DFT results

crystal & symmetry & system & functional & remark & result \\
\hline
Zn2GeO4 & R-3 & at 300 K & r²SCAN & - & lattice thermal conductivity 4.8 W/(m K); isotopically pure lattice thermal conductivity 4.8 W/(m K); lattice thermal conductivity in 100 nm grains 3.3 W/(m K); lattice thermal diffusivity 2.0 mm²/s; isochoric heat capacity 2.35 MJ/(m³ K); heat capacity weighted anharmonic linewidth percent of frequency 1.8 \\
BaZnOS & Cmcm, no. 63 & - & r²SCAN & - & electrons per atom (filled shells, Ba 5p) 5.9; band centre from the valence band top (filled shells, Ba 5p) -11.79 eV; electrons per atom (filled shells, Zn 3d) 9.9; band centre from the valence band top (filled shells, Zn 3d) -5.82 eV; electrons per atom (filled shells, O 2p) 5.4; band centre from the valence band top (filled shells, O 2p) -2.22 eV \\
Na2Sn3F8 & P1 & - & r²SCAN & - & volume 17.4 Å³ per atom \\
SrCu$_5$P$_2$ & Immm, no. 71 & - & r²SCAN & - & interband ε2 (3 eV) 10; interband ε2 (5 eV) 7.4 \\
karrooite (MgTi$_2$O$_5$) & - & nitrogen-for-oxygen substitution, Wyckoff position 8f (0, 0.31, 0.06) & r²SCAN with HSE06 band edges & - & transition level above valence band (+3/+2) 1.70 eV; transition level below conduction band (+3/+2) 2.78 eV \\
Sc$_3$Ga & Immm, no. 71 & - & r²SCAN & - & electrons per atom (filled shells, Sc 3d) 1.8; band centre from the Fermi level (filled shells, Sc 3d) -1.15 eV; electrons per atom (filled shells, Ga 4s) 1.3; band centre from the Fermi level (filled shells, Ga 4s) -6.48 eV; electrons per atom (filled shells, Ga 4p) 2.7; band centre from the Fermi level (filled shells, Ga 4p) -2.14 eV \\
ScNiPt4Ga2 & P4/mmm & - & r²SCAN & - & electrons per atom (filled shells, Sc 3d) 1.9; band centre from the Fermi level (filled shells, Sc 3d) -3.85 eV; electrons per atom (filled shells, Ni 3d) 8.9; band centre from the Fermi level (filled shells, Ni 3d) -1.65 eV; electrons per atom (filled shells, Pt 5d) 9.0; band centre from the Fermi level (filled shells, Pt 5d) -4.21 eV \\
double perovskite Ca$_2$MgWO$_6$ & - & magnesium monovacancy & r²SCAN with HSE06 band edges & further charges may be stable & transition level above valence band (-1/-2) 1.48 eV; transition level below conduction band (-1/-2) 3.37 eV \\
SrZn$_2$F$_7$ & Cmmm, no. 65 & - & r²SCAN & - & log moment slope with log volume 0.08; hydrostatic bulk modulus 83.2 GPa \\
Al$_{3.5}$Co$_{0.5}$C$_3$ & R-3m, no. 166 & random substitutional alloy & r²SCAN & - & mean sizes of spin moments in atomic spheres (Co) 1.58 μB \\
Pnma GdAlO3(100) on Pnma Sr3SiO(100) & - & - & r²SCAN+rVV10 & - & work of separation 1.10 J/m²; shortest distance across 2.37 Å; interface dipole 0.55 eV \\
C$_{12}$H$_{14}$FeN$_4$O$_6$ & P-1, no. 2 & - & r²SCAN+rVV10 & - & energy above hull 184 meV/atom; cohesive energy 4.92 eV/atom; density 1.79 g/cm³ \\
C$_{18}$H$_{13}$AuFP & P-1, no. 2 & - & r²SCAN+rVV10 & - & formation energy -0.01 eV per atom \\
Y$_2$Pd$_3$GaAl$_4$ & P-4m2, no. 115 & - & r²SCAN & - & bulk modulus 109 GPa \\
film of cubic CdS (100) on tetragonal CaHCl (001) & - & - & r²SCAN+rVV10 with HSE06 band edges & - & valence offset (film less substrate) 1.05 eV; conduction offset (film less substrate) -1.76 eV \\
Pd$_5$Ag$_2$Au$_5$ & C2/m, no. 12 & - & r²SCAN & - & plasma frequency 5.66 eV; rms Fermi velocity 7.37 ×10⁵ m/s; resistivity times mean free path 12.4 ×10⁻¹⁶ Ω m²; lowest plasma frequency 5.30 eV; highest plasma frequency 5.98 eV; resistivity times mean free path along best axis 11.9 ×10⁻¹⁶ Ω m² \\